Computed values

According to r²SCAN, tetragonal BaMg6Ag2 in P4/mmm, No. 123 has an unscreened Drude plasma energy of 5.90 eV, a minimum unscreened plasma energy over polarizations of 4.62 eV, a lowest plasmon energy of 9.37 eV, a negative of the ratio of the real to the imaginary part of the permittivity at 633 nm of 1.3, a solar-weighted absorptance of an optically thick sample of 19 % and a light transmittance τ_v of a 10 nm layer of 27 %.

At the r²SCAN level, monoclinic LaAu4In5 in C2/m, No. 12 shows an unscreened Drude plasma energy of 4.73 eV, a minimum unscreened plasma energy over polarizations of 3.64 eV, a lowest plasmon energy of 10.42 eV, a negative of the ratio of the real to the imaginary part of the permittivity at 633 nm of 0.52, a solar-weighted absorptance of an optically thick sample of 31 % and a light transmittance τ_v of a 10 nm layer of 24 %.

At the r²SCAN level, tetragonal La2ScPt4Al3 in P-4m2, No. 115 shows an unscreened Drude plasma energy of 4.03 eV, a minimum unscreened plasma energy over polarizations of 2.34 eV, a lowest plasmon energy of 12.13 eV, a negative of the ratio of the real to the imaginary part of the permittivity at 633 nm of 0.14, a solar-weighted absorptance of an optically thick sample of 42 % and a light transmittance τ_v of a 10 nm layer of 34 %.

At the r²SCAN level, monoclinic Cs2Au2Cd3 in C2/m, No. 12 shows an unscreened Drude plasma energy of 3.72 eV, a minimum unscreened plasma energy over polarizations of 1.74 eV, a lowest plasmon energy of 6.28 eV, a negative of the ratio of the real to the imaginary part of the permittivity at 633 nm of 1.0, a solar-weighted absorptance of an optically thick sample of 41 % and a light transmittance τ_v of a 10 nm layer of 49 %.

According to r²SCAN, La2Zn3Ge4 in Cmce has an unscreened Drude plasma energy of 3.91 eV, a minimum unscreened plasma energy over polarizations of 2.51 eV, a lowest plasmon energy of 14.23 eV, a negative of the ratio of the real to the imaginary part of the permittivity at 633 nm of 0.04, a solar-weighted absorptance of an optically thick sample of 39 % and a light transmittance τ_v of a 10 nm layer of 18 %.

At the r2SCAN+rVV10 level, tetragonal K8PbTe6 in I-42m, No. 121 shows an unscreened Drude plasma energy of 2.25 eV, a minimum unscreened plasma energy over polarizations of 0.70 eV, a lowest plasmon energy of 1.76 eV, an energy width of the transparent range above the plasmon of 0.37 eV, a solar-weighted absorptance of an optically thick sample of 73 % and a light transmittance τ_v of a 10 nm layer of 79 %.

According to r²SCAN, orthorhombic Ca3LaIn2 in Pmc2_1, No. 26 has an unscreened Drude plasma energy of 1.76 eV, a minimum unscreened plasma energy over polarizations of 1.62 eV, a lowest plasmon energy of 10.92 eV, a negative of the ratio of the real to the imaginary part of the permittivity at 633 nm of 0.37, a solar-weighted absorptance of an optically thick sample of 44 % and a light transmittance τ_v of a 10 nm layer of 34 %.

At the r²SCAN level, CaIr2AlSi in P4/nmm shows an unscreened Drude plasma energy of 4.25 eV, a minimum unscreened plasma energy over polarizations of 4.18 eV, a lowest plasmon energy of 18.74 eV, a solar-weighted absorptance of an optically thick sample of 43 %, a light transmittance τ_v of a 10 nm layer of 25 % and a spectral width of the hyperbolic regime of 0.00 eV.

According to r²SCAN, Ca2Pd2Sn in C2/c has an unscreened Drude plasma energy of 3.44 eV, a minimum unscreened plasma energy over polarizations of 2.68 eV, a lowest plasmon energy of 10.85 eV, a negative of the ratio of the real to the imaginary part of the permittivity at 633 nm of 0.38, a solar-weighted absorptance of an optically thick sample of 42 % and a light transmittance τ_v of a 10 nm layer of 35 %.

According to r²SCAN, orthorhombic Lu2Ni3Si5 in Ibam, No. 72 has an unscreened Drude plasma energy of 3.42 eV, a minimum unscreened plasma energy over polarizations of 2.83 eV, a lowest plasmon energy of 18.44 eV, a solar-weighted absorptance of an optically thick sample of 45 %, a light transmittance τ_v of a 10 nm layer of 25 % and a spectral width of the hyperbolic regime of 0.00 eV.

According to r²SCAN, tetragonal Nb2Ir9Cu in P4/mmm, No. 123 has an unscreened Drude plasma energy of 4.93 eV, a minimum unscreened plasma energy over polarizations of 3.82 eV, a lowest plasmon energy of 13.63 eV, a solar-weighted absorptance of an optically thick sample of 34 %, a light transmittance τ_v of a 10 nm layer of 11 % and a spectral width of the hyperbolic regime of 0.00 eV.

At the r²SCAN level, orthorhombic Ca2Ag5Zn4 in Immm, No. 71 shows an unscreened Drude plasma energy of 5.37 eV, a minimum unscreened plasma energy over polarizations of 4.22 eV, a lowest plasmon energy of 9.20 eV, a negative of the ratio of the real to the imaginary part of the permittivity at 633 nm of 1.3, a solar-weighted absorptance of an optically thick sample of 24 % and a light transmittance τ_v of a 10 nm layer of 35 %.

At the r²SCAN level, tetragonal Co5Zn4 in I4/mmm, No. 139 shows an unscreened Drude plasma energy of 5.73 eV, a lowest plasmon energy of 14.17 eV, a negative of the ratio of the real to the imaginary part of the permittivity at 633 nm of 0.38, a solar-weighted absorptance of an optically thick sample of 35 %, a light transmittance τ_v of a 10 nm layer of 28 % and a spectral width of the hyperbolic regime of 0.00 eV.

According to r²SCAN, V2IrPd in P4/mmm has an unscreened Drude plasma energy of 4.47 eV, a minimum unscreened plasma energy over polarizations of 3.89 eV, a lowest plasmon energy of 11.65 eV, a negative of the ratio of the real to the imaginary part of the permittivity at 633 nm of 0.16, a solar-weighted absorptance of an optically thick sample of 37 % and a light transmittance τ_v of a 10 nm layer of 15 %.

At the r²SCAN level, tetragonal Pt8In2Sb in P4/mmm, No. 123 shows an unscreened Drude plasma energy of 3.28 eV, a minimum unscreened plasma energy over polarizations of 3.19 eV, a lowest plasmon energy of 22.40 eV, a negative of the ratio of the real to the imaginary part of the permittivity at 633 nm of 0.32, a solar-weighted absorptance of an optically thick sample of 35 % and a light transmittance τ_v of a 10 nm layer of 15 %.

According to r²SCAN, tetragonal Ca2Ni3CuP4 in P-4m2, No. 115 has an unscreened Drude plasma energy of 4.08 eV, a minimum unscreened plasma energy over polarizations of 2.97 eV, a lowest plasmon energy of 17.87 eV, a negative of the ratio of the real to the imaginary part of the permittivity at 633 nm of 0.49, a solar-weighted absorptance of an optically thick sample of 43 % and a light transmittance τ_v of a 10 nm layer of 50 %.